Sr2AlRuO6 [Fm-3m], at 300 K / r2SCAN / cubic force at classical thermal amplitudes (% of harmonic): 15 / percentage contribution of four-phonon processes to the scattering of heat-carrying phonons: 18 / wave-like tunneling share of κ_L in percent: 8
tantalum dioxide (TaO2) [I4_1/a, No. 88], at 300 K / r2SCAN / cubic force at classical thermal amplitudes (% of harmonic): 15 / percentage contribution of four-phonon processes to the scattering of heat-carrying phonons: 5
ZnInON [Pca2_1, No. 29], at 300 K / r2SCAN / cubic force at classical thermal amplitudes (% of harmonic): 20 / percentage contribution of four-phonon processes to the scattering of heat-carrying phonons: 8 / wave-like tunneling share of κ_L in percent: 1
ZrGeTe4 [Cmc2_1, No. 36], at 300 K / r²SCAN+rVV10 / cubic force at classical thermal amplitudes (% of harmonic): 19 / percentage contribution of four-phonon processes to the scattering of heat-carrying phonons: 5 / wave-like tunneling share of κ_L in percent: 1
NaTlNiF6 [P-31c], at 300 K / r²SCAN+U / cubic force at classical thermal amplitudes (% of harmonic): 22 / percentage contribution of four-phonon processes to the scattering of heat-carrying phonons: 12 / wave-like tunneling share of κ_L in percent: 18
Na5Dy4Si4O16F [I-4], at 300 K / r2SCAN / cubic force at classical thermal amplitudes (% of harmonic): 14 / wave-like tunneling share of κ_L in percent: 31
AgGa5S8 [P-42m], at 300 K / r2SCAN / cubic force at classical thermal amplitudes (% of harmonic): 18 / percentage contribution of four-phonon processes to the scattering of heat-carrying phonons: 14 / wave-like tunneling share of κ_L in percent: 4
RbSm2CuSe4 [Cmcm, No. 63], at 300 K / r²SCAN+rVV10 / cubic force at classical thermal amplitudes (% of harmonic): 21 / percentage contribution of four-phonon processes to the scattering of heat-carrying phonons: 14 / wave-like tunneling share of κ_L in percent: 8